Simulation summary

1. Lu₂CTe (P3̄m1): r2SCAN+rVV10 unit cell volume (4 atoms) 81.48 Å³
2. KCuS (Cmcm): r2SCAN+rVV10 conventional cell volume 289.3 Å³, number of atoms in the cell 12
3. ordered NaBr₀.₇₅Cl₀.₂₅ (Amm2): DFT-PBEsol conventional cell volume (16 atoms) 557.6 Å³, volume per atom 34.85 Å³
4. rhodium monoboride (RhB) (P6̄m2): MS2 cell volume (Z = 1) 20.48 Å³